crystal, symmetry, functional, result
Li2BeSi2, #141, r2SCAN, cell volume 262.4 Å³; number of formula units Z 4; volume per atom 13.12 Å³
Sm2InTe, Cmcm, r2SCAN, cell volume (16 atoms) 483.8 Å³
Cs20As4PoS15F8, Cm, HSEsol, cell volume 3425 Å³; number of formula units Z 2
Sr2HfS4, Pbam, r²SCAN+rVV10, cell volume 344.7 Å³; number of formula units Z 2
Bi2S3, #166, PBEsol+D3(BJ), "cell volume (hexagonal axes, 15 atoms) 359.7 Å³"
Ru2PtNi, #65, vdW-DF3-opt2, cell volume (Z = 2) 107.1 Å³; volume per atom 13.38 Å³
tetragonal WSi2, I4/mmm, PBEsol, cell volume 80.16 Å³; number of formula units Z 2
ZrTa2MoS8, #8, r²SCAN+D3(BJ), cell volume 474.9 Å³; number of formula units Z 2
Ga3B4P7, #160, r2SCAN, cell volume (hexagonal axes) 637.5 Å³; number of atoms in the cell 42
PON, C2, r2SCAN, cell volume (Z = 10) 475.5 Å³
Hf2CTe, #194, rSCAN, cell volume 139.9 Å³; number of atoms in the cell 8; volume per atom 17.49 Å³
SiGe, Pnnm, PBEsol, cell volume 169.7 Å³; number of formula units Z 4